[r2SCAN] TiNiP (space group P6̄2m): total magnetic moment per atom = 0.15 μB per atom
[r2SCAN+rVV10] TaV (space group Pm3̄m): total magnetic moment per atom = 0.00 μB per atom
[r2SCAN] LiTa₂B₆ (space group P6/mmm): total magnetic moment per atom = 0.00 μB per atom
[r2SCAN] chalcopyrite ZnSiAs₂: total magnetic moment per atom = 0.00 μB per atom
[HSE06] MoNi8 (space group I4/mmm), (100) surface, 7.4 Å film: total magnetic moment per atom = 0.64 μB per atom
[r2SCAN] ZrSnGe (space group P4/nmm): total magnetic moment per atom = 0.00 μB per atom
[r2SCAN] Ni2RhCu2 (space group C2/m): total magnetic moment per atom = 0.40 μB per atom
[r2SCAN] ScZrBS₂ (space group P3m1): total magnetic moment per atom = 0.00 μB per atom